DFT results

| Formula | Symmetry | Method | Result |
|---|---|---|---|
| Zr4In2N | I41/amd | r2SCAN meta-GGA | mean atoms-in-molecules (AIM) charge on Zr 1.10 e; mean atoms-in-molecules (AIM) charge on In -1.20 e; mean atoms-in-molecules (AIM) charge on N -2.01 e |
| Ga2InPt9 | P4/mmm | r2SCAN meta-GGA | 4s orbital population per Ga atom (occupied states) 1.3; centre of gravity of the occupied Ga 4s states with respect to the Fermi energy -6.69 eV; 4p orbital population per Ga atom (occupied states) 2.1; centre of gravity of the occupied Ga 4p states with respect to the Fermi energy -4.94 eV |